Calculated properties

LiSiS2 (P2/m) by perturbation theory (r2SCAN) -> electronic permittivity, as AMSET was given it 4.9
MgHgCd2Se4 (I-42m) by perturbation theory (r2SCAN) -> electronic permittivity, as AMSET was given it 6.5
YVO4 (I4_1/amd), temperature: 900, bands: hse06, carriers: electrons, doping: 19 by perturbation theory (r2SCAN) -> electronic permittivity, as AMSET was given it 4.0
Hg4BeIn2Te8 (I-4m2) by perturbation theory (r2SCAN) -> electronic permittivity, as AMSET was given it 10.5
HgBeTe2 (I-42d) by perturbation theory (r2SCAN) -> electronic permittivity, as AMSET was given it 9.5
BiSb3Te6 (R-3m), temperature: 600, bands: hse06, carriers: holes, doping: 19 by perturbation theory (r2SCAN) -> electronic permittivity, as AMSET was given it 33.2
BeZnSi2P4 (I-42m), temperature: 600, bands: hse06, carriers: electrons, doping: 19 by perturbation theory (r2SCAN) -> electronic permittivity, as AMSET was given it 9.1